Calculated properties

When SrAuSn2 (space group Cmcm) is calculated with r2SCAN, the states at the Fermi level is 0.32 per eV per atom.
When the (100) surface of CaNiP2O7 (space group P-1) (O termination above O and O) is calculated with r²SCAN+U, the outer atoms move out from slab middle (O) is 0.04 Å.
When In$_{2}$Sn$_{2}$Se$_{5}$ (space group No. 12) is calculated with r²SCAN+rVV10, the elastic constant (C46) is -0.5 GPa.
When copper antimony ditelluride (CuSbTe$_{2}$) (space group No. 12) is calculated with phonons at Γ and the response to a field (r²SCAN+rVV10), the static permittivity, as AMSET was given it is 82.2 and the polar phonon's effective energy is 16 meV.
When phosphammite ((NH$_{4}$)$_{2}$HPO$_{4}$) is calculated with r²SCAN+rVV10, the elastic constant (C11) is 42.1 GPa, the elastic constant (C12) is 21.5 GPa, the elastic constant (C13) is 12.3 GPa, the elastic constant (C22) is 62.9 GPa, the elastic constant (C23) is 11.5 GPa and the elastic constant (C33) is 24.2 GPa.
When the (10-11) surface of Ba2Zn2Bi2O (space group P63/mmc) (ending in half a plane of Ba over Bi) is calculated with r²SCAN+rVV10, the tensile surface stress averaged over directions is 0.6 N/m.
When BaCa2Sb2 (space group P-3m1) (at 600 K) is calculated with r²SCAN+rVV10, the median free path (heat carriers) is 17 nm, the median speed (heat carriers) is 1.9 km/s and the median lifetime (heat carriers) is 8.1 ps.
We ran r2SCAN on Cu$_{2}$ZnSiTe$_{2}$S$_{2}$ (space group No. 42) and found that its electron effective mass is 0.32 electron masses.